1. manganese monophosphide (MnP) (Pnma): DFT (LDA) (remark: doubtful: a missing or small moment may come from starting with too little spin, or none) cell volume 86.71 Å³, number of atoms in the cell 8
2. ordered InSb<sub>0.6</sub>As<sub>0.4</sub> (I-4m2): DFT-PBE cell volume (20 atoms) 674.2 Å³
3. CsCl-type lithium auride (Pm-3m): DFT-PBE cell volume (2 atoms) 30.55 Å³
4. CdPd<sub>3</sub> (Pmm2): HSEsol+SOC cell volume 61.67 Å³, number of atoms in the cell 4